First-principles data

[r2SCAN meta-GGA] Pt2RhCu3 (space group P4/mmm): cell volume V = 79.70 Å³, number of formula units Z = 1